Simulation summary

Task: estimate the SCAN result for ordered Hf₂.₅Zr₀.₅Se₄ (space group P1, #1) (under uniaxial strain of +1% in the [001] direction).
Answer: density of states within about 0.4 eV of the Fermi level 0.456 states/eV per atom

Task: estimate the r²SCAN+SOC result for Ga substituting for Zn in Ba4Mg3Zn (space group P4/mmm) (1 in 4).
Answer: density of states within about 0.4 eV of the Fermi level 0.881 states/eV per atom

Q: What does r²SCAN+D4 give for SrCaAu2Ag2 (space group C2/m)?
A: The density of states within about 0.4 eV of the Fermi level is 0.329 states/eV per atom.

Q: What does AM05 give for B₅N₂SbPAs (space group Cm, #8)?
A: The density of states within about 0.4 eV of the Fermi level is 0.059 states/eV per atom.